Task: estimate the Boltzmann equation in the hybrid HSE06 result for rhombohedral Mo₂O₃ [R-3c] (remark: without scattering by electrons).
Answer: ratio of the best direction's lattice thermal conductivity to the worst's at 300 K by the Boltzmann equation in HSE06 1.39, lattice thermal conductivity in HSE06 at 300 K in the worst direction 42.75 W/(m K) and mean lattice thermal conductivity at 300 K by the Boltzmann equation in HSE06 48.27 W/(m K)